1. tetragonal NiCuAu₆ [No. 139]: r2SCAN CIELAB lightness L* 85, colour parameter a* 2, CIELAB b* 8, CIE 1976 a,b chroma 9